Crystal, Space group, Case, Functional, Result
TlCdFBr2, P2_1/m, -0.5% equibiaxial strain in (001), r2SCAN+rVV10, lowest optical phonon at the zone centre (negative if imaginary) 36.14 cm⁻¹
Sr2Pt3Ge5, Ibam, -, r2SCAN, resistivity times mean free path along worst axis 26.1 ×10⁻¹⁶ Ω m²